DFT results

With r²SCAN+rVV10, we obtain for C3H2N2O3 in P2_1/c, no. 14 a band-gap shift per unit pressure of -48.6 meV/GPa, a calculated V(dE_g/dV) of 0.93 eV, a calculated dE_g^dir/d ln V of 1.23 eV and a bulk modulus of 19.2 GPa.